First-principles data

Mg3NF3 (100) on monoclinic Ga2O3 (100)
functional: r2SCAN+rVV10
work of separation: 1.92 J/m²
shortest distance across: 2.00 Å
interface dipole: -0.533 eV

Cu2O (110) on MgO (100)
functional: r2SCAN+rVV10
work of separation: 0.930 J/m²
shortest distance across: 2.03 Å
interface dipole: 0.733 eV